Computed values

Formula & Theory & Optical dielectric constant ε∞ calculated with HSE06 \\
\hline
calcio-olivine (calcium orthosilicate) & HSE06, on the structure from r2SCAN+U & 2.72 \\